{"formula": "GeSi3C3Sn", "sg": "#156", "case": "-3% axial strain in the [0001] direction", "xc": "rMS-RPBEl", "near-Fermi-level density of states (DOS, window half-width ≈ 0.4 eV) [states/eV per atom]": 0.107, "uniaxial normal stress (compression negative) [GPa]": -9.938}
{"formula": "Ru2Ir9Co", "sg": "P4/mmm", "case": "-1% biaxial strain in the (100) plane", "xc": "DFT (PBEsol)", "near-Fermi-level density of states (DOS, window half-width ≈ 0.4 eV) [states/eV per atom]": 0.974, "spin polarization near EF [%]": -0.22, "E(ε) − E(0) [meV per atom]": 5.928, "average in-plane stress (tensile positive) [GPa]": -6.989}
{"formula": "Ba3Bi2N7", "sg": "#139", "xc": "DFT-LDA", "near-Fermi-level density of states (DOS, window half-width ≈ 0.4 eV) [states/eV per atom]": 1.074}
{"formula": "CsKO2Cl", "sg": "Cm", "xc": "DFT (r2SCAN)", "remark": "doubtful: the average over energy may be far from the value at the Fermi level itself, and can even change the other way", "near-Fermi-level density of states (DOS, window half-width ≈ 0.4 eV) [states/eV per atom]": 1.051}
{"formula": "Cr3Ni12Zn", "sg": "#123", "xc": "DFT (PBEsol)", "near-Fermi-level density of states (DOS, window half-width ≈ 0.4 eV) [states/eV per atom]": 1.194, "spin polarization near EF [%]": 51.50, "G_VRH [GPa]": 109.9, "Young's modulus (Voigt–Reuss–Hill average) [GPa]": 283.3, "elastic constant C11 [GPa]": 313.8, "elastic constant C12 [GPa]": 179.4}
{"formula": "V2CrMn", "sg": "#123", "case": "Mo replacing Mn, on 1 of 8 sublattice sites", "xc": "HSE12", "near-Fermi-level density of states (DOS, window half-width ≈ 0.4 eV) [states/eV per atom]": 0.465}
{"formula": "VIrO5", "sg": "#15", "case": "neutral O vacancy (site 2 of 3), supercell size: 28 atoms", "xc": "DFT (PBEsol)", "near-Fermi-level density of states (DOS, window half-width ≈ 0.4 eV) [states/eV per atom]": 0.462}
{"formula": "ZrRhAl2", "sg": "#123", "case": "neutral interstitial Zr, supercell size: 32 atoms", "xc": "hybrid DFT (HSE06)", "near-Fermi-level density of states (DOS, window half-width ≈ 0.4 eV) [states/eV per atom]": 0.390}